Simulation summary

At the r²SCAN with HSE06 band edges level, the point defect N$_\text{O}$ in Ca$_{11}$Al$_{14}$O$_{32}$ in C2, No. 5 (4c site at fractional coordinates (0.15, 0.55, 0.44), growth optimized for forming this defect) shows a midgap formation energy of 2.52 eV.
According to DFT-r2SCAN, LuBiO3 in R-3 (remark: without LO-TO splitting) has a top zone-centre optical mode of 572 cm-1.
According to DFT-r2SCAN, a single tin impurity atom in NiCu$_{3}$ in Pm$\bar{3}$m, No. 221 (remark: it replaces Cu; with a chemical potential of 0.0 eV for the replaced atom) has a heat of solution with respect to the pure elemental solute of -0.33 eV.
At the r²SCAN+U+rVV10 level, scacchite (MnCl$_{2}$) in R$\bar{3}$m, No. 166 shows a Mn–Cl nearest-neighbor distance of 2.54 Å.